formula  space group  case  theory  remark  result  lab value
AlSBr  C2/m  -  r²SCAN+D3(BJ)  -  min. optical phonon freq. at Γ (imag. as negative) 45.32 cm⁻¹; orientation-averaged phonon thermal conductivity at 300 K 3.751 W/m-K; κ_l,avg (300 K, no isotope scattering) 3.789 W/m-K  -
Cs3K2AgSb2  R-3m  -  SevenNet-l3i5 (machine-learned potential)  -  min. optical phonon freq. at Γ (imag. as negative) 15.72 cm⁻¹  -
Al2NP  R3m  at 7.5 GPa  PBEsol  -  min. optical phonon freq. at Γ (imag. as negative) 141.9 cm⁻¹  -
Zr2N  I41/amd  -  HSE06  -  min. optical phonon freq. at Γ (imag. as negative) 165.0 cm⁻¹  -
antiperovskite tetramanganese nitride  Pm-3m  at 3 GPa  PBEsol  -  min. optical phonon freq. at Γ (imag. as negative) 130.5 cm⁻¹  -
FrCsTiCl6  F-43m  -  PET-MAD-S 1.6 (machine-learned potential)  -  min. optical phonon freq. at Γ (imag. as negative) 53.24 cm⁻¹  -
Na2LaBiS4  P2/m  -  SevenNet-l3i5 (machine-learned potential)  -  min. optical phonon freq. at Γ (imag. as negative) 38.79 cm⁻¹  -
silica  C2221  -  r²SCAN  -  min. optical phonon freq. at Γ (imag. as negative) 51.20 cm⁻¹; average high-frequency dielectric constant 2.151; long-wavelength refractive index n_∞ averaged over polarisation directions 1.467  SiO2 (phase not stated): electronic permittivity 2.3 (square of refractive index); SiO2 (quartz, P3121): refractive index 1.553 (at 589.3 nm, 293 K)
MgSb2C2  P-3m1  -  PBEsol  doubtful: it relaxed to a cell whose proportions differ from the given one's by over 8%  min. optical phonon freq. at Γ (imag. as negative) 66.27 cm⁻¹  -
GeSi6C  P3m1  on the lattice of SnSi6C  GFN1-xTB (tight binding)  -  min. optical phonon freq. at Γ (imag. as negative) 59.24 cm⁻¹  -
Pt3Cd2Cu  P-3m1  -  PBEsol  -  min. optical phonon freq. at Γ (imag. as negative) 37.01 cm⁻¹; phonon-limited in-plane resistivity ρ_ab at 300 K 6.553 micro-ohm cm; e-ph resistivity at 300 K (I ∥ c) 6.910 micro-ohm cm; dimensionless electron–phonon coupling λ_el-ph 0.243; mean free path of electrons at 300 K 14.33 nm  -
PtAu3  C2/m  +2.4% biaxial strain in the (001) plane  PBEsol  -  min. optical phonon freq. at Γ (imag. as negative) 48.53 cm⁻¹  -